First-principles data

Compound	Space group	Functional	Remark	Result
triclinic Ba16Hf8S35	P1	r2SCAN+rVV10	-	unit cell volume (59 atoms) 1593 Å³
rhombohedral NaAsSe2	R3m	LAK	-	unit cell volume (hexagonal axes, 12 atoms) 288.8 Å³
orthorhombic Mg2CdSe2Te	Cmc21	PET-OMat-S (machine-learned potential)	-	unit cell volume (Z = 4) 720.4 Å³
trigonal V4Ir2CN	P-3m1	r²SCAN	-	unit cell volume (Z = 1) 90.40 Å³
rhombohedral Mn2Fe3Ge2	R3m	PBE	-	unit cell volume (hexagonal axes) 262.7 Å³; number of atoms in the cell 21; volume per atom 12.51 Å³
hexagonal InPbSi	P63/mmc	r²SCAN	-	unit cell volume (6 atoms) 147.8 Å³
rhombohedral RaPtCl6	R-3m	PBEsol	-	unit cell volume (hexagonal axes) 617.0 Å³; number of formula units Z 3
monoclinic Y6AgSe5	C2/m	r²SCAN	-	unit cell volume 585.1 Å³; number of atoms in the cell 24
triclinic GaAlTeSSe	P1	HSE06	-	unit cell volume 267.2 Å³; number of atoms in the cell 10
monoclinic InGaAl2N4	Cm	PBE	-	unit cell volume 194.7 Å³; number of formula units Z 2
Ca4Ga6O13	I-43m	PBEsol	-	unit cell volume (46 atoms) 722.9 Å³
trigonal CGe4Si	P3m1	PBEsol	-	unit cell volume (6 atoms) 111.8 Å³
tetragonal AgCuSn2	P4/mmm	r2SCAN+SOC	-	unit cell volume (Z = 1) 80.31 Å³
orthorhombic ZrTi2SiO8	Cmmm	HSE06	-	unit cell volume 244.8 Å³; number of formula units Z 2
rhombohedral Sr2BiCl	R-3m	r2SCAN+rVV10	-	unit cell volume (hexagonal axes, Z = 3) 415.3 Å³
cubic Ba2HfPdO6	Fm-3m	rSCAN	-	unit cell volume (Z = 4) 541.1 Å³
tetragonal lithium metaniobate	P4mm	PBEsol	-	unit cell volume (5 atoms) 61.91 Å³
monoclinic KCuMgSiS4	Pc	r²SCAN	-	unit cell volume 351.7 Å³; number of atoms in the cell 16
orthorhombic SnCl3Br	Pmn21	r2SCAN+D3(BJ)	doubtful: two programs disagree under rev-vdW-DF2	unit cell volume (Z = 2) 324.4 Å³
tetragonal TiAgAl2	P4/mmm	PBEsol	-	unit cell volume (4 atoms) 62.85 Å³
Li2PtCd	F-43m	r²SCAN	-	unit cell volume 252.7 Å³; number of atoms in the cell 16
tetragonal BeMg3S4	I-42m	MS-B86bl	-	unit cell volume 333.3 Å³; number of atoms in the cell 16
tetragonal ZrPd6Bi	P4/mmm	r²SCAN	-	unit cell volume (8 atoms) 133.0 Å³; volume per atom 16.63 Å³
cubic K6NI3	Fm-3m	PBEsol	-	unit cell volume 1699 Å³; number of formula units Z 4
trigonal LaCuZnAs2	P3m1	r2SCAN+rVV10	-	unit cell volume (5 atoms) 104.4 Å³; volume per atom 20.88 Å³
rhombohedral Ti2V3Mo	R-3m	TM	-	unit cell volume (hexagonal axes) 274.5 Å³; number of formula units Z 3
Sc5Ga3N8	Cmm2	PBEsol	-	unit cell volume (32 atoms) 338.7 Å³; volume per atom 10.58 Å³
LiAlSiTe2Se2	C2	r2SCAN+rVV10	-	unit cell volume (Z = 2) 389.1 Å³
trigonal strontium metavanadate	P-31m	PBEsol	-	unit cell volume (Z = 1) 113.0 Å³; volume per atom 12.56 Å³
UZr4N5	I4/m	PBE	-	unit cell volume (Z = 2) 251.4 Å³; volume per atom 12.57 Å³
rhombohedral Li3CaMg2N3	R3m	r²SCAN	-	unit cell volume (hexagonal axes) 632.9 Å³; number of atoms in the cell 54
half-Heusler GdPdBi	-	r²SCAN	-	unit cell volume (Z = 4) 304.7 Å³